Y6SbS6 (space group R-3, no. 148) / r2SCAN / optical transmission window width above the lowest-energy plasmon: 0.00 eV / spectral width of the hyperbolic region: 0.00 eV / metric chroma (C*): 23 / CIE L*: 40 / colour coordinate a*: -6 / b* color value (+ yellow, − blue): -23